DFT results

Crystal, Symmetry, Functional, Constant-volume heat capacity at 50 K [J/(mol K)], Constant-volume heat capacity at 100 K [J/(mol K)], Constant-volume heat capacity at 200 K [J/(mol K)], Constant-volume heat capacity at 298 K [J/(mol K)], Constant-volume heat capacity at 600 K [J/(mol K)], Constant-volume heat capacity at 1000 K [J/(mol K)]
triclinic Ca1 Co1 O7 P2, "P-1, #2", r2SCAN+U, 25, 76, 142, 182, 238, 260